Calculated properties

[DFT (r2SCAN)] Ba2CdTaO6 (Fm-3m): root mean square Fermi velocity = 3.27 10⁵ m/s